Ag2Zn2Ga7 intermetallic (space group C2/c) by r2SCAN meta-GGA → average Ag Bader charge -0.24 e, average Zn Bader charge 0.08 e, average Ga Bader charge 0.04 e
cesium sodium antimonide (CsNaSb2) (space group Pnma) by r2SCAN+rVV10 → average Cs Bader charge 0.69 e, average Na Bader charge 0.81 e, average Sb Bader charge -0.75 e
MgRhPt6 intermetallic (space group P4/mmm) by r2SCAN meta-GGA → average Mg Bader charge 1.66 e, average Rh Bader charge 0.32 e, average Pt Bader charge -0.33 e
Co2ZnGa2 intermetallic (space group P4/mbm) by r2SCAN meta-GGA → average Co Bader charge -0.33 e, average Zn Bader charge 0.21 e, average Ga Bader charge 0.22 e
Cu2Bi2LaO4Se2 (space group I4/mmm) by r2SCAN+rVV10 → average La Bader charge 2.18 e, average Bi Bader charge 1.83 e, average Cu Bader charge 0.43 e, average O Bader charge -1.30 e, average Se Bader charge -0.76 e
Pm6NiSi2S14 (space group P3) by r2SCAN meta-GGA → average Pm Bader charge 1.98 e, average Ni Bader charge 0.84 e, average Si Bader charge 2.72 e, average S Bader charge -1.30 e
Ba4Hg3Tl intermetallic (space group I4/mmm) by r2SCAN meta-GGA → average Ba Bader charge 1.14 e, average Hg Bader charge -1.10 e, average Tl Bader charge -1.25 e
holmium osmium germanide (Ho3Os4Ge13) (space group Pm-3n) by r2SCAN meta-GGA → average Ho Bader charge 1.69 e, average Os Bader charge -1.01 e, average Ge Bader charge -0.08 e
lithium vanadium oxide (LiVO2) (space group C2/m) by r2SCAN+U → average Li Bader charge 0.90 e, average V Bader charge 1.89 e, average O Bader charge -1.40 e
FrSb2S4 (space group P-1) by r2SCAN+rVV10 → average Fr Bader charge 0.83 e, average Sb Bader charge 1.21 e, average S Bader charge -0.81 e
ZrNi5Al2 (space group I4/mmm) by r2SCAN meta-GGA → average Zr Bader charge 1.61 e, average Ni Bader charge -1.08 e, average Al Bader charge 1.89 e
indium titanium chloride (In5Ti2Cl12) (space group C2/m) by r2SCAN+U+rVV10 → average In Bader charge 0.90 e, average Ti Bader charge 1.90 e, average Cl Bader charge -0.69 e
Cd2Ge2AsP3 (space group C2) by r2SCAN meta-GGA → average Cd Bader charge 0.62 e, average Ge Bader charge 0.72 e, average As Bader charge -0.56 e, average P Bader charge -0.71 e
lanthanum palladium silver germanide (LaPdAgGe2) (space group I-4m2) by r2SCAN meta-GGA → average La Bader charge 1.59 e, average Pd Bader charge -0.59 e, average Ag Bader charge -0.26 e, average Ge Bader charge -0.36 e
gadolinium plutonium oxide (GdPuO4) (space group I41/amd) by r2SCAN+U → average Gd Bader charge 2.19 e, average Pu Bader charge 2.64 e, average O Bader charge -1.21 e
BaB2S4 (space group Cccm) by r2SCAN meta-GGA → average Ba Bader charge 1.55 e, average B Bader charge 1.63 e, average S Bader charge -1.20 e